Simulation summary

DFT-r2SCAN run on YbF2 (space group P42/mnm) finished: ΔE_hull = 102 meV atom⁻¹, E_coh per atom = 5.18 eV atom⁻¹, DOS at the Fermi level = 0.84 per eV per atom, γ_bare = 5.91 mJ/(mol K²), volumetric mass density = 6.92 g/cm^3, DFT+SOC formation energy = -3.896 eV atom⁻¹ [experiment: YbF2 (Fm-3m): density 7.985 g/cm³ (293 K), formation enthalpy -4.09 eV/atom (298 K)]
DFT-r2SCAN run on ScAuGe (space group P-62m, No. 189) finished: ΔE_hull = 17 meV atom⁻¹, E_coh per atom = 4.55 eV atom⁻¹, DOS at the Fermi level = 0.17 per eV per atom, γ_bare = 1.17 mJ/(mol K²), volumetric mass density = 9.55 g/cm^3, DFT+SOC formation energy = -0.786 eV atom⁻¹
DFT-r2SCAN run on BaAuInSn2 (space group I4mm) finished: ΔE_hull = 9 meV atom⁻¹, E_coh per atom = 3.46 eV atom⁻¹, DOS at the Fermi level = 0.35 per eV per atom, γ_bare = 4.05 mJ/(mol K²), volumetric mass density = 8.04 g/cm^3, DFT+SOC formation energy = -0.592 eV atom⁻¹
DFT-r2SCAN run on Ti4Ir7Sn6 (space group Im-3m, No. 229) finished: ΔE_hull = 288 meV atom⁻¹, E_coh per atom = 5.53 eV atom⁻¹, DOS at the Fermi level = 0.36 per eV per atom, γ_bare = 14.6 mJ/(mol K²), volumetric mass density = 12.49 g/cm^3, DFT+SOC formation energy = -0.325 eV atom⁻¹
DFT-r2SCAN run on Ti2TaAu (space group P4/mmm, No. 123) finished: ΔE_hull = 61 meV atom⁻¹, E_coh per atom = 5.44 eV atom⁻¹, DOS at the Fermi level = 0.93 per eV per atom, γ_bare = 8.80 mJ/(mol K²), volumetric mass density = 11.57 g/cm^3, DFT+SOC formation energy = -0.282 eV atom⁻¹
DFT-r2SCAN run on BaCa2Ag3 (space group P4/mmm, No. 123) finished: ΔE_hull = 43 meV atom⁻¹, E_coh per atom = 2.72 eV atom⁻¹, DOS at the Fermi level = 0.68 per eV per atom, γ_bare = 9.66 mJ/(mol K²), volumetric mass density = 5.42 g/cm^3
DFT-r2SCAN run on ScZrTi2N4 (space group P2/m) finished: ΔE_hull = 42 meV atom⁻¹, E_coh per atom = 6.76 eV atom⁻¹, DOS at the Fermi level = 0.37 per eV per atom, γ_bare = 7.04 mJ/(mol K²), volumetric mass density = 5.66 g/cm^3
DFT-r2SCAN run on YThOsGa (space group Amm2, No. 38) finished: ΔE_hull = 2 meV atom⁻¹, E_coh per atom = 5.80 eV atom⁻¹, DOS at the Fermi level = 0.72 per eV per atom, γ_bare = 6.76 mJ/(mol K²), volumetric mass density = 10.31 g/cm^3, DFT+SOC formation energy = -0.545 eV atom⁻¹
DFT-r2SCAN run on Mg15Fe (space group P-6m2) finished: ΔE_hull = 75 meV atom⁻¹, E_coh per atom = 1.82 eV atom⁻¹, DOS at the Fermi level = 0.47 per eV per atom, γ_bare = 17.9 mJ/(mol K²), volumetric mass density = 2.02 g/cm^3
r2SCAN+rVV10 run on Bi3Sb (space group R3m, No. 160) finished: ΔE_hull = 9 meV atom⁻¹, E_coh per atom = 2.61 eV atom⁻¹, DOS at the Fermi level = 0.06 per eV per atom, γ_bare = 0.56 mJ/(mol K²), volumetric mass density = 9.06 g/cm^3, DFT+SOC formation energy = 0.013 eV atom⁻¹
DFT-r2SCAN run on LaIr4Ga (space group P6/mmm, No. 191) finished: ΔE_hull = 4 meV atom⁻¹, E_coh per atom = 6.45 eV atom⁻¹, DOS at the Fermi level = 0.60 per eV per atom, γ_bare = 8.46 mJ/(mol K²), volumetric mass density = 15.27 g/cm^3, DFT+SOC formation energy = -0.570 eV atom⁻¹
r2SCAN+rVV10 run on Bi4CuTe7 (space group P-3m1) finished: ΔE_hull = 57 meV atom⁻¹, E_coh per atom = 2.83 eV atom⁻¹, DOS at the Fermi level = 0.57 per eV per atom, γ_bare = 16.2 mJ/(mol K²), volumetric mass density = 7.72 g/cm^3, DFT+SOC formation energy = -0.117 eV atom⁻¹
DFT-r2SCAN run on Sr3Rh2Ge7 (space group Cmmm, No. 65) finished: ΔE_hull = 132 meV atom⁻¹, E_coh per atom = 4.13 eV atom⁻¹, DOS at the Fermi level = 0.46 per eV per atom, γ_bare = 12.8 mJ/(mol K²), volumetric mass density = 6.29 g/cm^3
DFT-r2SCAN run on PdCu3Zn4 (space group P4/mmm, No. 123) finished: ΔE_hull = 15 meV atom⁻¹, E_coh per atom = 2.93 eV atom⁻¹, DOS at the Fermi level = 0.27 per eV per atom, γ_bare = 5.12 mJ/(mol K²), volumetric mass density = 9.00 g/cm^3
DFT-r2SCAN run on ordered Hf0.5Ti1.5N (space group P-3m1, No. 164) finished: ΔE_hull = 40 meV atom⁻¹, E_coh per atom = 6.39 eV atom⁻¹, DOS at the Fermi level = 0.89 per eV per atom, γ_bare = 6.33 mJ/(mol K²), volumetric mass density = 7.35 g/cm^3, DFT+SOC formation energy = -1.396 eV atom⁻¹
DFT-r2SCAN run on AgAu5Zn6 (space group Cmmm, No. 65) finished: ΔE_hull = 8 meV atom⁻¹, E_coh per atom = 2.60 eV atom⁻¹, DOS at the Fermi level = 0.23 per eV per atom, γ_bare = 6.4 mJ/(mol K²), volumetric mass density = 13.16 g/cm^3, DFT+SOC formation energy = -0.206 eV atom⁻¹
DFT-r2SCAN run on Cu7Ag (space group Pmmm, No. 47) finished: ΔE_hull = 50 meV atom⁻¹, E_coh per atom = 3.72 eV atom⁻¹, DOS at the Fermi level = 0.27 per eV per atom, γ_bare = 5.12 mJ/(mol K²), volumetric mass density = 9.39 g/cm^3
DFT-r2SCAN run on Ni5GaSe8 (space group F-43m, No. 216) finished: ΔE_hull = 36 meV atom⁻¹, E_coh per atom = 3.70 eV atom⁻¹, DOS at the Fermi level = 0.35 per eV per atom, γ_bare = 11.5 mJ/(mol K²), volumetric mass density = 6.27 g/cm^3
DFT-r2SCAN run on BiIrS2 (space group R-3m, No. 166) finished: ΔE_hull = 39 meV atom⁻¹, E_coh per atom = 4.22 eV atom⁻¹, DOS at the Fermi level = 0.16 per eV per atom, γ_bare = 1.52 mJ/(mol K²), volumetric mass density = 8.71 g/cm^3, DFT+SOC formation energy = -0.388 eV atom⁻¹
DFT-r2SCAN run on ZrTi2InN (space group P4/mmm, No. 123) finished: ΔE_hull = 59 meV atom⁻¹, E_coh per atom = 5.44 eV atom⁻¹, DOS at the Fermi level = 0.45 per eV per atom, γ_bare = 5.25 mJ/(mol K²), volumetric mass density = 6.56 g/cm^3
DFT-r2SCAN run on Ti2SnC (space group R-3m) finished: ΔE_hull = 50 meV atom⁻¹, E_coh per atom = 5.81 eV atom⁻¹, DOS at the Fermi level = 0.56 per eV per atom, γ_bare = 5.24 mJ/(mol K²), volumetric mass density = 6.23 g/cm^3, DFT+SOC formation energy = -0.750 eV atom⁻¹ [experiment: Ti2SnC (P63/mmc): density 6.36 g/cm³]
DFT-r2SCAN run on ScZr2Rh2 (space group Cmcm, No. 63) finished: ΔE_hull = 65 meV atom⁻¹, E_coh per atom = 5.98 eV atom⁻¹, DOS at the Fermi level = 0.57 per eV per atom, γ_bare = 6.75 mJ/(mol K²), volumetric mass density = 7.86 g/cm^3
DFT-r2SCAN run on SrCaCu2P2 (space group P-3m1, No. 164) finished: ΔE_hull = 1 meV atom⁻¹, E_coh per atom = 4.05 eV atom⁻¹, DOS at the Fermi level = 0.05 per eV per atom, γ_bare = 0.66 mJ/(mol K²), volumetric mass density = 4.50 g/cm^3
DFT-r2SCAN run on Sc12Ni5Sb (space group Immm, No. 71) finished: ΔE_hull = 0.0 meV atom⁻¹, E_coh per atom = 4.55 eV atom⁻¹, DOS at the Fermi level = 0.78 per eV per atom, γ_bare = 33.1 mJ/(mol K²), volumetric mass density = 4.47 g/cm^3, DFT+SOC formation energy = -0.435 eV atom⁻¹
DFT-r2SCAN run on SrCaPd5Ge2 (space group P4/mmm) finished: ΔE_hull = 90 meV atom⁻¹, E_coh per atom = 4.22 eV atom⁻¹, DOS at the Fermi level = 0.45 per eV per atom, γ_bare = 9.63 mJ/(mol K²), volumetric mass density = 7.92 g/cm^3
DFT-r2SCAN run on PuRh3 (space group Pm-3m, No. 221) finished: ΔE_hull = 0.0 meV atom⁻¹, E_coh per atom = 5.41 eV atom⁻¹, DOS at the Fermi level = 0.83 per eV per atom, γ_bare = 7.80 mJ/(mol K²), volumetric mass density = 14.15 g/cm^3, DFT+SOC formation energy = -0.579 eV atom⁻¹ [experiment: formation enthalpy -198 kJ/mol (298 K, Knudsen effusion mass spectrometry)]
DFT-r2SCAN run on Y3RhSe2 (space group Immm, No. 71) finished: ΔE_hull = 59 meV atom⁻¹, E_coh per atom = 5.41 eV atom⁻¹, DOS at the Fermi level = 0.50 per eV per atom, γ_bare = 7.14 mJ/(mol K²), volumetric mass density = 6.03 g/cm^3
DFT-r2SCAN run on La3Au3Zn (space group C2/m, No. 12) finished: ΔE_hull = 40 meV atom⁻¹, E_coh per atom = 4.15 eV atom⁻¹, DOS at the Fermi level = 0.82 per eV per atom, γ_bare = 13.58 mJ/(mol K²), volumetric mass density = 9.83 g/cm^3, DFT+SOC formation energy = -0.813 eV atom⁻¹
DFT-r2SCAN run on BaGa3Al (space group I4mm, No. 107) finished: ΔE_hull = 18 meV atom⁻¹, E_coh per atom = 3.28 eV atom⁻¹, DOS at the Fermi level = 0.26 per eV per atom, γ_bare = 3.10 mJ/(mol K²), volumetric mass density = 5.47 g/cm^3
DFT-r2SCAN run on Ti2NbMo5 (space group I4/mmm, No. 139) finished: ΔE_hull = 61 meV atom⁻¹, E_coh per atom = 5.58 eV atom⁻¹, DOS at the Fermi level = 1.02 per eV per atom, γ_bare = 19.20 mJ/(mol K²), volumetric mass density = 8.75 g/cm^3
DFT-r2SCAN run on Heusler Co2TiAl (space group Fm-3m, No. 225) finished: ΔE_hull = 0.0 meV atom⁻¹, E_coh per atom = 5.04 eV atom⁻¹, DOS at the Fermi level = 0.25 per eV per atom, γ_bare = 2.36 mJ/(mol K²), volumetric mass density = 6.49 g/cm^3
DFT-r2SCAN run on ordered La3In0.75Ga0.25 (space group P4/mmm, No. 123) finished: ΔE_hull = 24 meV atom⁻¹, E_coh per atom = 3.94 eV atom⁻¹, DOS at the Fermi level = 1.31 per eV per atom, γ_bare = 12.36 mJ/(mol K²), volumetric mass density = 6.73 g/cm^3